First-principles data

compound, space group, system, theory, one-third of the trace of the hole mobility tensor at 300 K [cm²/Vs], "μ_p (∥ strained plane, avg., 300 K) [cm²/Vs]", hole mobility μ_h normal to the plane of strain at 300 K [cm²/Vs]
tetragonal GaAlP2, #115, +1% isotropic strain within the (001) plane, PBEsol on HSE06 bands + spin-orbit coupling, 159.1, 150.2, 176.9